Computed values

Rb2K2TiSiF12 [R-3m] / r2SCAN / shear modulus: 8 GPa / Young's modulus: 22 GPa
Ti$_3$Mo [Cmcm] / r2SCAN / shear modulus: 33 GPa / Young's modulus: 92 GPa
ZrTi2NiPd3As4 [Pm] / r2SCAN / shear modulus: 55.1 GPa / Young's modulus: 146 GPa / Poisson ratio: 0.32 / density: 7.84 g/cm³ / hydrostatic bulk modulus: 137 GPa / universal anisotropy index: 0.22
Sr$_2$Sn(OH)$_8$ [P2$_1$/c] / r2SCAN / shear modulus: 32.8 GPa / Young's modulus: 83.0 GPa / Poisson ratio: 0.26 / density: 3.83 g/cm³ / hydrostatic bulk modulus: 58.3 GPa / universal anisotropy index: 0.12
C13H15N3O2S [P-1] / r2SCAN+rVV10 / shear modulus: 6.1 GPa / Young's modulus: 16.0 GPa / Poisson ratio: 0.32 / density: 1.46 g/cm³ / hydrostatic bulk modulus: 14.2 GPa / universal anisotropy index: 1.6
YCu$_2$AgP$_2$ [P$\bar{3}$m1] / r2SCAN / shear modulus: 43.6 GPa / Young's modulus: 114 GPa / Poisson ratio: 0.31 / density: 6.50 g/cm³ / hydrostatic bulk modulus: 94.5 GPa / universal anisotropy index: 2.1
Lu2Mo4O15 [P21/c] / r2SCAN / shear modulus: 31.7 GPa / Young's modulus: 78.8 GPa / Poisson ratio: 0.24 / density: 5.00 g/cm³ / hydrostatic bulk modulus: 48.1 GPa / universal anisotropy index: 0.60
La2Rh2Au [Cmmm] / r2SCAN / shear modulus: 16.7 GPa / Young's modulus: 46.8 GPa / Poisson ratio: 0.40 / density: 9.73 g/cm³ / hydrostatic bulk modulus: 77.7 GPa / universal anisotropy index: 2.5